First-principles data

We ran r2SCAN on Sr2IrAu3Ge4 (space group P-4m2, #115) and found that its colour CIELAB (L*) is 77, its colour CIELAB (a*) is 5, its colour CIELAB (b*) is 10 and its colour CIELAB (C*) is 11.